{"compound": "ordered PbGe0.2Sn0.8", "space_group": "R3m", "method": "DFT (PBEsol)", "cell volume (hexagonal axes) [Å³]": 1103, "number of atoms in the cell": 30}
{"compound": "Mg7Sn", "space_group": "P-6m2", "method": "DFT (PBEsol)", "volume of the unit cell (8 atoms) [Å³]": 180.1}
{"compound": "ordered Cd0.4Hg0.6Se", "space_group": "R3m", "method": "PET-MAD-S 1.6+D3(BJ) (machine-learned potential)", "volume of the unit cell (hexagonal axes) [Å³]": 867.4, "number of atoms in the cell": 30}
{"compound": "Ge7Si", "space_group": "Cm", "method": "DFT (PBEsol)", "conventional cell volume [Å³]": 358.7, "number of formula units Z": 2}